DFT results

compound	method	binding energy [eV]
Sc–VO–Sc complex (threefold O site) in 4-nm-thick HfO2 on 4.5-nm-thick SiO2	HSE06 hybrid DFT	1.69
CO on NaF(001)	CCSD(T) embedded in MP2 and periodic PBE-D3	0.0694